DFT results

When cubic lithium bismuthide in Fm3̄m is calculated with r2SCAN+rVV10, the shear elastic modulus is 25 GPa and the Young's modulus is 58 GPa.
We ran DFT (r2SCAN) on FrUTaO6 in P21 and found that its shear elastic modulus is 56 GPa and its Young's modulus is 138 GPa.
We ran r2SCAN+rVV10 on MoO(PO₄) in P4/n and found that its shear elastic modulus is 56 GPa and its Young's modulus is 131 GPa.
We ran DFT (r2SCAN) on GdCo2Ni4Si4 in Amm2 and found that its shear elastic modulus is 94 GPa and its Young's modulus is 242 GPa.